{"compound": "YMoN3", "space_group": "C2/c", "method": "G₀W₀@r2SCAN", "electrons' onset of fast impact ionisation by G0W0 [eV]": 6.1, "theoretical band gap by G0W0, as the ionisation rates use it [eV]": 3.13, "holes' onset of fast impact ionisation by G0W0 [eV]": 4.6, "lifetime of electrons 15 eV above the conduction bottom by G0W0 [fs]": 0.61}
{"compound": "HgAs2O6", "space_group": "P-31m", "method": "G₀W₀@r2SCAN", "electrons' onset of fast impact ionisation by G0W0 [eV]": 9.64, "theoretical band gap by G0W0, as the ionisation rates use it [eV]": 3.06, "holes' onset of fast impact ionisation by G0W0 [eV]": 6.3, "lifetime of electrons 15 eV above the conduction bottom by G0W0 [fs]": 3.92}